Computed values

MgZnSeS (P3m1), Tm on Zn's site, in the growth that favours it most by r²SCAN with HSE06 band edges -> formation energy with Fermi level in mid gap 0.01 eV
AgCd₂InSe₄ (I-42m), antisite Cd on the Ag sublattice, in the growth regime where the defect forms most readily by r²SCAN+rVV10 with HSE06 band edges -> formation energy with Fermi level in mid gap -0.13 eV
cubic KY₃F₁₀, Zr incorporated on the Y sublattice, in the growth regime where the defect forms most readily by r²SCAN with HSE06 band edges (remark: further charges may be stable) -> formation energy with Fermi level in mid gap -1.96 eV
Rb₂PtCl₆ (Fm-3m), Sr incorporated on the Rb sublattice, in the growth regime where the defect forms most readily by r²SCAN+rVV10 with HSE06 band edges (remark: further charges may be stable) -> formation energy with Fermi level in mid gap 0.28 eV